Calculated properties

Compound	Symmetry	Functional	Result
V4CrRu	Cmmm	DFT-r2SCAN	V 3d PDOS at E_F (states/eV/V atom) 0.42; Cr 3d PDOS at E_F (states/eV/Cr atom) 0.31; Ru 4d PDOS at E_F (states/eV/Ru atom) 0.13
Ti5Ge2Sb2	Cmce	DFT-r2SCAN	Ti 3d PDOS at E_F (states/eV/Ti atom) 0.89; Ge 4s PDOS at E_F (states/eV/Ge atom) 0.007; Ge 4p PDOS at E_F (states/eV/Ge atom) 0.075; Sb 5s PDOS at E_F (states/eV/Sb atom) 0.006; Sb 5p PDOS at E_F (states/eV/Sb atom) 0.084